Compound	Space group	Functional	Remark	Result
amorphous 80SnO2·14ZrO2·6GeO2	-	r2SCAN+rVV10	a learned potential made the glass	mass density 6.322 g/cm^3; elastic modulus 125 GPa; average cation coordination number 5.95; mean bond length 2.074 Å; formation energy E_f -1.99 eV per atom
La2Ir4GePb3	P-4m2, tetragonal	r²SCAN	-	ρ 12.94 g/cm^3; mean nearest-neighbour (NN) spacing 2.812 Å; unit cell dimension a 4.523 Å; unit-cell parameter c 10.92 Å; mean radius of the first coordination shell around the lead site 2.672 Å